DFT results

Crystal & Symmetry & Functional & Result \\
\hline
SnGaHf$_{6}$ & Pm-3, cubic & r2SCAN meta-GGA & site moments (Hf) 0.05 μB \\
YSc2Ga4 & Immm & r2SCAN meta-GGA & bulk modulus 82 GPa \\